Simulation summary

monoclinic Cu2GeS3 (Cc) / r²SCAN+D3(BJ)-ATM / volume of the conventional unit cell (24 atoms) 433.1 Å³
Co₄Au₂Si₇ (C2/m, monoclinic) / r²SCAN / volume of the conventional unit cell (Z = 2) 351.8 Å³
Gd₄ZnAl (Pmc2₁, orthorhombic) / GGA-PBE / volume of the conventional unit cell 322.4 Å³ / number of atoms in the cell 12
BaPdZnAs₂ (I4̄m2, tetragonal) / GGA-PBEsol / volume of the conventional unit cell 211.9 Å³ / number of atoms in the cell 10
SrCo2O4 (Ama2) / r²SCAN+U / volume of the conventional unit cell 398.4 Å³ / number of atoms in the cell 28
WV (Pm3̄m, cubic) / vdW-DF2 / volume of the conventional unit cell (Z = 1) 30.87 Å³
AlHfPtPd (F-43m) / r²SCAN+D3(BJ)-ATM / volume of the conventional unit cell 259.8 Å³ / number of formula units Z 4
Au₃VS₂Te₂ (Cmm2, orthorhombic) / r²SCAN / volume of the conventional unit cell 437.4 Å³ / number of formula units Z 2
Ba₈SbAs₃H₄ (I4mm, tetragonal) / r²SCAN / volume of the conventional unit cell 949.8 Å³ / number of formula units Z 2
HoTl (P4/mmm, tetragonal) / GGA-PBE / volume of the conventional unit cell 53.88 Å³ / number of atoms in the cell 2
ordered Cd₀.₅Zn₀.₅O (Pmc2₁, orthorhombic) / GGA-PBE / volume of the conventional unit cell (8 atoms) 116.5 Å³
Bi₃Fe₅O₁₂ (Ia3̄d, cubic) / r²SCAN+U / volume of the conventional unit cell 2018 Å³ / number of atoms in the cell 160 / volume per atom 12.61 Å³
MoSeTe (C2/m, monoclinic) / PBE+D3(BJ) / volume of the conventional unit cell 529.0 Å³ / number of formula units Z 8
cubic BaZrO₃ (Pm3̄m, cubic) / DFT-LDA / volume of the conventional unit cell (5 atoms) 72.03 Å³
LaAsS₄ (I4₁/a, tetragonal) / SevenNet-0 (machine-learned potential) / volume of the conventional unit cell (Z = 4) 569.1 Å³
Ag₃VTe₄ (P4̄3m, cubic) / GGA-PBEsol / volume of the conventional unit cell (8 atoms) 246.9 Å³